Computed values

With DFT-r2SCAN, we obtain for Bi3O3S [R-3] a 3p-projected electron count per S site in the occupied bands of 4.7 and an occupied S 3p band center relative to the Fermi level of -3.44 eV.

With r2SCAN+rVV10, we obtain for Sr4Sb2O [P21/m] a convex hull distance ΔE_hull of 105 meV per atom, a cohesive energy per atom of 4.06 eV atom⁻¹, a crystal density of 4.42 g cm⁻³ and an energy of formation including the spin-orbit interaction of -1.741 eV atom⁻¹.